Calculated properties

[r2SCAN+rVV10 with HSE06 band edges] TeSe2 [R-3m], Fe on Te's site, in the growth that favours it most (remark: further charges may be stable): defect formation energy at the valence band maximum (q = +1) = 0.49 eV, defect formation energy at the valence band maximum (q = 0) = 0.63 eV, defect formation energy at the valence band maximum (q = -1) = 0.74 eV, defect formation energy at the valence band maximum (q = -2) = 1.75 eV
[PBEsol] layered double perovskite Co2LaBaO6: minority-spin electron-phonon coupling constant λ = 0.80, electron–phonon transport coupling constant λtr for minority-spin carriers = 0.90
[r2SCAN] hexagonal AmFrO2 [P6_3/mmc, no. 194]: Am-projected spin moment magnitude from a calculation with spin-orbit coupling = 5.30 μB, net spin moment μS from a spin-orbit calculation = 5.83 μB per formula unit
[r2SCAN] parawollastonite (CaSiO3) [P2_1/c, no. 14], temp. 300 K: force from third-order IFCs as % of that from second-order IFCs at classical thermal displacements = 14, four-phonon percentage of the total scattering rate of heat-carrying phonons = 7, off-diagonal contribution to lattice thermal conductivity in percent = 17